Simulation summary

Task: estimate the r2SCAN, with independent particles result for In1 Pd2 Zr2 in P4/mbm, No. 127 (gap: HSE06).
Answer: film thickness required to reach an optical density of 3 at 193 nm 47 nm, film refractive index at 193 nm 1.29 and film extinction coefficient at 193 nm 2.36

Task: estimate the r2SCAN+rVV10, with independent particles result for Ca2 Co4 Ge3 P1 in P4mm, No. 99 (gap: HSE06).
Answer: film thickness required to reach an optical density of 3 at 193 nm 65 nm, film refractive index at 193 nm 1.87 and film extinction coefficient at 193 nm 1.64